Calculated properties

According to PBE, V2WO6 (P42/mnm) has a unit cell volume (18 atoms) of 189.9 Å³.